Measurements on CuInSe2 (chalcopyrite, I-42d) find a surface electron affinity of 4.58 eV (300 K). The (110) surface of chalcopyrite CuInSe2 (I-42d) (10.2 Å film) was studied in revPBE+D3, where its CBM depth below vacuum equals 4.2 eV.
Within RPBE, the (11-20) face of ordered MgS0.8Te0.2 (R-3m) (thickness t = 7.5 Å) is found to have a CBM depth below vacuum of 3.2 eV.
The (010) face of monoclinic copper germanium sulfide (Cc) (thickness t = 11.3 Å) was studied in B3LYP, where its CBM depth below vacuum equals 4.3 eV.
Within HSE06@PBE, a free-standing 2D crystal of MoTe2 (molybdenum ditelluride) is found to have a CBM depth below vacuum of 3.3 eV.
Measurements on HfO2 (phase not stated) find a surface electron affinity of 2.5 eV. The (100) face of tetragonal hafnium oxide (thickness t = 3.6 Å) was studied in r²SCAN, where its CBM depth below vacuum equals 2.1 eV.
Within RPBE, the (110) face of Li4NH (lithium nitride hydride) (I41/a) (thickness t = 5.1 Å) is found to have a CBM depth below vacuum of 1.3 eV.
The (100) face of Ga5NP3As (Imm2) (thickness t = 3.8 Å) was studied in r2SCAN0, where its CBM depth below vacuum equals 3.6 eV.
Within AM05, the (001) face of rocksalt magnesium sulfide (thickness t = 7.8 Å) is found to have a CBM depth below vacuum of 2.7 eV.
Within RPBE, the (110) face of LiAgCl2 (P4/mmm) (thickness t = 13.3 Å) is found to have a CBM depth below vacuum of 3.3 eV.
A free-standing 2D crystal of CdCl2 (cadmium chloride) (P-4m2) (1L) was studied in r2SCAN+rVV10, where its CBM depth below vacuum equals 4.0 eV.
The (110) face of ordered Ge0.5Si0.5O2 (C2221) (thickness t = 14.9 Å) was studied in PBE0@PBE, where its CBM depth below vacuum equals 3.0 eV.
Within DFT-LDA, a free-standing 2D crystal of portlandite CaH2O2 (number of layers: 3) is found to have a CBM depth below vacuum of 0.7 eV.